trigonal Hf$_2$NiCu$_3$Ga$_2$ (P3m1)
functional: DFT (PBEsol)
conventional cell volume: 116.6 Å³
number of atoms in the cell: 8
volume per atom: 14.58 Å³

FeBi2O6 (Pnnm)
functional: DFT (PBEsol)
cell volume: 254.8 Å³
number of atoms in the cell: 18

Ba3Ho4O9 (R-3c)
functional: DFT (r2SCAN)
volume of the conventional unit cell (hexagonal axes): 1605 Å³
number of formula units Z: 6

cubic ordered Mg$_{0.5}$Cd$_{0.5}$Cu (Fm$\bar{3}$m)
functional: PET-OMAD-S (machine-learned potential)
cell volume V (16 atoms): 241.3 Å³
volume per atom: 15.08 Å³